Computed values

| Crystal | Space group | Method | Remark | ΔE_mix vs. F-43m BP and F-43m AlP [meV/atom] |
|---|---|---|---|---|
| AlBP2 | P-4m2 | PET-OMat-S (machine-learned potential) | doubtful: the cell and its end members may not have kept one structure | 258.0 |